DFT-LDA gives tetragonal Pd2SrP2 (P4/mmm) a unit cell volume of 84.76 Å³, a number of atoms in the cell of 5 and a volume per atom of 16.95 Å³.

DFT (PBE) predicts that monoclinic TiMgO3 (C2/m) has a cell volume V of 214.6 Å³, a number of atoms in the cell of 20 and a volume per atom of 10.73 Å³.

r2SCAN meta-GGA gives rhombohedral Sr2SbBr (R-3m) a volume of the unit cell (hexagonal axes, Z = 3) of 445.4 Å³.

DFT (PBEsol) predicts that Sn2CdZnO4 (P4/mmm) has a unit-cell volume (8 atoms) of 110.8 Å³.